DFT (r2SCAN) predicts that La₃Rh₂Pd₂Sn₄ (Immm, #71) has an interband ε2 (0.5 eV) of 47, an interband ε2 (0.75 eV) of 48, an interband ε2 (1 eV) of 33, an interband ε2 (1.25 eV) of 19, an interband ε2 (1.5 eV) of 16 and an interband ε2 (2 eV) of 13.
r²SCAN+rVV10 predicts that C₆H₅NO₅S (P1̄, #2) has a gap slope with pressure of 38.5 meV/GPa, a calculated gap slope with log volume of -0.73 eV, a calculated least direct gap slope with log volume of -0.75 eV and a hydrostatic bulk modulus of 18.9 GPa.
DFT (r2SCAN) predicts that SrCu₆As₄ (I4/mmm, #139) has a states at the Fermi level of 0.32 per eV per atom.
r²SCAN with HSE06 band edges predicts that a Se(Br) center in NdMoO₄Br (P1̄, #2) (most favourable growth environment for this defect, position 2i, (x, y, z) = (0.24, 0.03, 0.48)) has a formation energy with Fermi level at valence band top (charge +3) of 0.14 eV, a formation energy with Fermi level at valence band top (charge +2) of -0.02 eV, a formation energy with Fermi level at valence band top (charge +1) of 0.25 eV, a formation energy with Fermi level at valence band top (charge 0) of 1.71 eV and a formation energy with Fermi level at valence band top (charge -1) of 3.49 eV.